crystal  space group  case  theory  quadrupole splitting (Au) [mm/s]
Ba3CaAu  #221  197Au Mössbauer spectroscopy  DFT (r2SCAN)  0.00